Calculated properties

As2 Na5 Rb1 (P3m1, #156) | r²SCAN0 | cell volume V (8 atoms) 224.0 Å³ | volume per atom 28.00 Å³
Pb3 S1 Te2 (I4/mmm, #139) | GGA-PBEsol | cell volume V 371.6 Å³ | number of formula units Z 2
ferroelectric lithium metatantalate (R3c, #161) | r²SCAN | cell volume V (hexagonal axes) 315.8 Å³ | number of atoms in the cell 30
Au6 Co1 Li1 Mn1 (Cm, #8) | SevenNet-0 (machine-learned potential) | cell volume V 297.9 Å³ | number of formula units Z 2